Calculated properties

compound & symmetry & functional & calculated E$_g$^dir [eV] & D$_{calc}$ [g/cm3] & formation energy with respect to competing phases [meV/atom] \\
\hline
NaCuSe & P4/nmm, tetragonal & hybrid DFT (HSE06) & 1.19 & 4.80 & 10 \\